DFT results

[HSE] ErYO₂(OH)₂ (space group Pm) (remark: 4f levels left out): calculated energy band gap = 5.7 eV
[HSE] FrSc(CO₃)₂ (space group C2/c): calculated energy band gap = 5.4 eV
[HSE] Cu₄Sn₇S₁₆ (space group R3m): calculated energy band gap = 0.7 eV; vs measured: Cu4Sn7S16 (trigonal, R-3m): band gap = 0.8 eV
[HSE] CuPt₂RhO₆ (space group Cmmm): calculated energy band gap = 0.0 eV
[AK13] Rb2CaF4 (space group I4/mmm): calculated energy band gap = 9.8 eV
[DD-r2SCANH with spin-orbit coupling] CuAlGeS4 (space group I-4): calculated energy band gap = 3.4 eV
[HSE] Fe₃Co₃Pt₄ (space group P3m1): calculated energy band gap = 0.0 eV
[HSE] In₃Al₅P₆As₂ (space group R3m): calculated energy band gap = 1.4 eV
[HSE] Na₃NpO₄(OH)₂·6H₂O (space group C2/c): calculated energy band gap = 3.7 eV
[GGA-PBEsol] CaZn₄S₅ (space group I4̄m2): calculated energy band gap = 1.9 eV
[HSE] GeO₂N (space group Pm): calculated energy band gap = 5.5 eV
[HSE] Na₆HgCl₈ (space group Fm3̄m): calculated energy band gap = 4.0 eV
[DD-RSH-CAM] NaMnAsO₄ (space group I4̄), moments aligned in the same direction: calculated energy band gap = 6.0 eV
[HSE] CaAl₁.₅Cr₀.₅O₄ (space group Pnma), random solid solution: calculated energy band gap = 4.9 eV
[HSE] Fr₂NaPuI₆ (space group Fm3̄m): calculated energy band gap = 3.0 eV
[HSE] (CH3NH3)2NaRuBr6 (space group C2/m): calculated energy band gap = 1.9 eV
[HSE] CaCO₃-IIIb: calculated energy band gap = 7.1 eV
[r²SCAN] Mo₃B (space group Pnma): calculated energy band gap = 0.0 eV
[WC] Rh₂CuAl (space group Fm3̄m): calculated energy band gap = 0.0 eV
[r²SCAN] Zr₃P (space group Pnma): calculated energy band gap = 0.0 eV
[r²SCAN] SrAu₂Zn₂ (space group I4/mmm): calculated energy band gap = 0.0 eV
[HSE] Cu3WTe4 (space group P-43m): calculated energy band gap = 0.0 eV
[HSE] Tm₂CdGe₂ (space group P4/mbm) (remark: 4f levels left out): calculated energy band gap = 0.0 eV
[r2SCANh] Cs2NaInI4 (space group P2/m), +3% biaxial strain in the (001) plane, other dimensions held: calculated energy band gap = 3.6 eV